Simulation summary

Formula	Symmetry	Theory	Electronic contribution to the dielectric constant	n	n_max − n_min	Reflectance R (hν < E_g)	Electronic polarizability volume [Å³ per formula unit]
Mg3N4SnSr	Cm	HSE06	5.33	2.31	0.023	0.156	17.9